{"compound": "tetragonal MoCr4Ta5", "space_group": "P4/mmm, tetragonal", "system": "on the lattice of Ta5W4Mo", "method": "DFT-r2SCAN", "density of states within about 0.2 eV of the Fermi energy [states/eV per atom]": 1.133}
{"compound": "trigonal TlMgO6Cl", "space_group": "P312, trigonal", "method": "DFT-r2SCAN", "density of states within about 0.2 eV of the Fermi energy [states/eV per atom]": 0.455, "Voigt–Reuss–Hill shear modulus [GPa]": 37.33, "isotropic Young's modulus in the Voigt–Reuss–Hill (VRH) scheme [GPa]": 101.9, "c11 [GPa]": 236.3, "c12 [GPa]": 115.0, "c13 [GPa]": 63.34}